Ni3WZn2 (No. 123) / PET-OMat-S (machine-learned potential) / lowest optical-branch frequency at the BZ center (negative for an imaginary mode): 90.94 cm⁻¹
lithium zirconate (No. 65) / rigid-ion Morse (force field) / lowest optical-branch frequency at the BZ center (negative for an imaginary mode): 174.2 cm⁻¹